Calculated properties

Within r²SCAN+rVV10 with HSE06 band edges, Mo on As's site in CuAsO4 in C2/m is found to have an unpaired-spin count for q = +1 of 0.00 and an unpaired-spin count for q = 0 of 1.